Computed values

- NiPt3Ga (Cmcm): DFT-r2SCAN calculated band gap including spin-orbit coupling 0.00 eV
- Pt$_2$Cu$_3$Ag$_3$ (R$\bar{3}$m, No. 166), 2 + 2 superlattice: DFT-r2SCAN calculated electronic band gap 0.00 eV
- CrCo$_4$Ga$_3$ (P4/mmm, No. 123): DFT-PBEsol G$_{Hill}$ 75.72 GPa, Young's modulus (Voigt–Reuss–Hill average) 202.7 GPa, elastic stiffness c11 269.4 GPa, elastic stiffness c12 164.8 GPa, elastic stiffness c13 194.2 GPa, elastic stiffness c33 237.0 GPa
- Cs$_3$YU$_2$Te$_6$ (C2/m, No. 12): r2SCAN+rVV10 U-projected spin moment magnitude from a calculation with spin-orbit coupling 2.65 Bohr magnetons, net spin magnetisation including spin-orbit coupling 5.78 μB per formula unit
- orthorhombic AuSn$_4$(001)/hexagonal BN(0001) interface: r2SCAN+rVV10 with HSE06 band edges (remark: this method failed a lab check: a barrier's change between two metals on one substrate) electron Schottky barrier 2.97 eV, hole Schottky barrier 2.55 eV
- chromium arsenide (P6$_3$/mmc, No. 194): DFT-r2SCAN modulus of rigidity (G) 67.0 GPa, E 165 GPa, Poisson's ratio ν 0.23, ρ$_{calc}$ 6.31 g/cm3, K 102 GPa, universal anisotropy index A^U 0.57; vs experiment: CrAs (B31 (MnP type), Pnma): density = 6.81 g/cm³
- Nd$_3$IrO$_7$ (Pm, No. 6): DFT-r2SCAN (remark: 4f levels left out) distance to the convex hull 10 meV atom⁻¹, ρ$_{calc}$ 7.90 g/cm3, non-4f contribution to the total magnetic moment 0.00 μB per formula unit, formation energy E$_f$ calculated with spin–orbit coupling (SOC) -2.804 eV atom⁻¹
- CsAcMo2O7 (P4/mmm): r2SCAN+U conduction-band effective mass 2.50 m₀
- RbSnAs (R3m, No. 160): DFT-PBEsol calculated electronic band gap 0.36 eV
- YTa$_2$Ga$_4$ (I4/mmm, No. 139): DFT-r2SCAN unscreened Drude plasma energy 3.74 eV, unscreened plasma energy (minimum over polarisation directions) 3.48 eV, lowest plasmon frequency 16.91 eV, fraction of incident sunlight absorbed by an opaque specimen 47 %, visible transmittance T$_{vis}$ at a film thickness of 10 nm 25 %, spectral width of the hyperbolic regime 0.00 eV
- Mg$_5$CdS$_2$Se$_2$Te$_2$ (P1, No. 1): DFT-r2SCAN directionally averaged hole effective mass (harmonic mean) 0.716 m₀
- HfNiAl (P$\bar{6}$2m, No. 189): DFT-r2SCAN modulus of rigidity (G) 80 GPa, E 205 GPa
- Ba2InO3Cl (P4/nmm): DFT-r2SCAN atomic volume 19.3 A^3/atom
- Ti$_3$Co$_5$ (Cmmm, No. 65): DFT-r2SCAN electronic DOS in a window of about ±0.2 eV centered on the Fermi energy 0.540 states/eV per atom, degree of spin polarisation around E$_F$ 5.26 %, highest spin magnetic moment among all atomic sites 1.219 Bohr magnetons
- Sr$_2$Ni$_5$Ge$_4$ (C2/m, No. 12): DFT-r2SCAN interband contribution to ε$_2$ at 3 eV 8.1, interband contribution to ε$_2$ at 5 eV 6.5
- Sr$_2$CuN (Cmcm, No. 63): DFT-r2SCAN Sr 4d partial density of states at the Fermi level per eV per Sr atom 0.081, Cu 3d partial density of states at the Fermi level per eV per Cu atom 0.017, N 2p partial density of states at the Fermi level per eV per N atom 0.088